Simulation summary

We ran SevenNet-l3i5 (machine-learned potential) on monoclinic KBa2BiO (C2/m) and found that its cell volume is 322.4 Å³ and its number of atoms in the cell is 10.
When GdTa4C5 (C2/m) is calculated with r²SCAN, the cell volume is 239.0 Å³, the number of atoms in the cell is 20 and the volume per atom is 11.95 Å³.
When rhombohedral LiCu3S3 (R3m) is calculated with r²SCAN, the cell volume (hexagonal axes, Z = 3) is 381.8 Å³.
We ran r2SCAN+U on orthorhombic Nb3VO6 (C222_1) and found that its cell volume is 460.0 Å³ and its number of formula units Z is 4.
When tetragonal Ag5F4I (I4/m) is calculated with r²SCAN, the cell volume (Z = 2) is 343.9 Å³.
When rhombohedral YSc2Al2N5 (R-3m) is calculated with PBEsol, the cell volume (hexagonal axes, 30 atoms) is 319.3 Å³ and the volume per atom is 10.64 Å³.
When In2SbAs (Ima2) is calculated with PET-OMat-S (machine-learned potential), the cell volume is 1058 Å³ and the number of formula units Z is 8.
We ran r²SCAN on La2Ir3In5 (Cmc21) and found that its cell volume is 894.4 Å³ and its number of atoms in the cell is 40.
We ran r²SCAN on orthorhombic ScZr3N5 (Pbam) and found that its cell volume is 437.8 Å³ and its number of formula units Z is 4.
When orthorhombic barium monogermanide (Cmcm) is calculated with AM05, the cell volume (Z = 4) is 258.1 Å³ and the volume per atom is 32.26 Å³.
When tetragonal Si29Te (I-4) is calculated with r²SCAN, the cell volume (60 atoms) is 1232 Å³ and the volume per atom is 20.53 Å³.
When orthorhombic PtAuSn8 (C222) is calculated with SevenNet-0 (machine-learned potential), the cell volume is 512.6 Å³ and the number of formula units Z is 2.
When trigonal Ir2AlSi2 (P-3m1) is calculated with PBEsol, the cell volume is 73.35 Å³, the number of atoms in the cell is 5 and the volume per atom is 14.67 Å³.
We ran r²SCAN on Ca2Sb (I4/mmm) and found that its cell volume is 379.3 Å³ and its number of atoms in the cell is 12.
We ran rigid-ion Morse (force field) on orthorhombic perovskite strontium zirconate (Pnma) and found that its cell volume is 280.5 Å³, its number of formula units Z is 4 and its volume per atom is 14.03 Å³.
When trigonal PtSn4 (P3_121) is calculated with r2SCAN+rVV10, the cell volume is 358.1 Å³, the number of atoms in the cell is 15 and the volume per atom is 23.87 Å³.
We ran r2SCAN+rVV10 on orthorhombic Ta3AgAu2Zn6 (Cmmm) and found that its cell volume is 371.1 Å³, its number of atoms in the cell is 24 and its volume per atom is 15.46 Å³.
We ran PBEsol on orthorhombic KV4O10 (Cmcm) and found that its cell volume (Z = 4) is 786.0 Å³ and its volume per atom is 13.10 Å³.
When trigonal NaLiSc2S4 (P3m1) is calculated with PBEsol, the cell volume is 298.9 Å³ and the number of atoms in the cell is 16.
We ran r²SCAN on Sc4Co3Cd3 (P4/mmm) and found that its cell volume (Z = 1) is 179.3 Å³.
We ran PBEsol on Fe3PdTe8 (C2/m) and found that its cell volume is 539.0 Å³ and its number of atoms in the cell is 24.
When trigonal zinc silicon nitride (P3m1) is calculated with PBE, the cell volume is 43.15 Å³ and the number of formula units Z is 1.
We ran r²SCAN on monoclinic barium iodate (C2/c) and found that its cell volume (Z = 4) is 672.5 Å³.
We ran optPBE-vdW on AgCd2GaTe4 (I-42m) and found that its cell volume is 549.1 Å³ and its number of atoms in the cell is 16.
We ran r2SCAN+rVV10 on Zn2BeIn4Te9 (C2) and found that its cell volume (32 atoms) is 1030 Å³ and its volume per atom is 32.19 Å³.
When rhombohedral W6Cr7 (R-3m) is calculated with PET-OMat-S (machine-learned potential), the cell volume (hexagonal axes) is 537.2 Å³, the number of formula units Z is 3 and the volume per atom is 13.77 Å³.
When cubic Ca3Ir4Ga4 (I-43m) is calculated with r²SCAN, the cell volume is 442.2 Å³ and the number of formula units Z is 2.
When trigonal Ti3MoCo2 (P-3m1) is calculated with PET-OMat-S (machine-learned potential), the cell volume is 83.60 Å³ and the number of atoms in the cell is 6.
We ran r2SCAN+rVV10 on triclinic CdP15 (P-1) and found that its cell volume (Z = 2) is 643.2 Å³.
We ran PBEsol on tetragonal NdZn2Si2 (I4/mmm) and found that its cell volume (Z = 2) is 172.7 Å³ and its volume per atom is 17.27 Å³.
We ran r²SCAN on SrAg2O2 (I41/amd) and found that its cell volume (20 atoms) is 333.6 Å³.
We ran PET-OMAD-S (machine-learned potential) on trigonal AuCuSn2 (P-3m1) and found that its cell volume is 81.10 Å³ and its number of atoms in the cell is 4.